Computed values

WNi₂Se₄ in #121 (600 K) was studied in r²SCAN+rVV10, where its upper cut-off frequency enclosing 50% of the integrated spectral thermal conductivity κ(ω) equals 40 cm^-1 and its upper cut-off frequency enclosing 90% of the integrated spectral thermal conductivity κ(ω) equals 98 cm^-1.

Within DFT-r2SCAN, M'-type TaYbO₄ (300 K) is found to have an upper cut-off frequency enclosing 50% of the integrated spectral thermal conductivity κ(ω) of 65 cm^-1 and an upper cut-off frequency enclosing 90% of the integrated spectral thermal conductivity κ(ω) of 307 cm^-1.

Within r²SCAN+U, mullite-type Mn₂BiO₅ (300 K) is found to have an upper cut-off frequency enclosing 50% of the integrated spectral thermal conductivity κ(ω) of 52 cm^-1 and an upper cut-off frequency enclosing 90% of the integrated spectral thermal conductivity κ(ω) of 255 cm^-1.

Within DFT-r2SCAN, GaNiEr₃S₇ in #173 (600 K) is found to have an upper cut-off frequency enclosing 50% of the integrated spectral thermal conductivity κ(ω) of 35 cm^-1 and an upper cut-off frequency enclosing 90% of the integrated spectral thermal conductivity κ(ω) of 89 cm^-1.